DFT (r2SCAN) gives SrAg6Al4Ge2O12 in Cm, monoclinic a photon-energy span of the optically clear window above the lowest-lying plasmon mode of 1.12 eV, a spectral width of the hyperbolic region of 1.71 eV, a CIELAB chroma C*ab of 35, a lightness in CIE L*a*b* colour space of 50, a CIELAB red–green component of 32 and a b* color value (+ yellow, − blue) of 14.
DFT (r2SCAN) gives Sc3Zr3TaN8 in P2/m, monoclinic a photon-energy span of the optically clear window above the lowest-lying plasmon mode of 0.66 eV, a spectral width of the hyperbolic region of 0.00 eV, a CIELAB chroma C*ab of 20, a lightness in CIE L*a*b* colour space of 49, a CIELAB red–green component of -6 and a b* color value (+ yellow, − blue) of -19.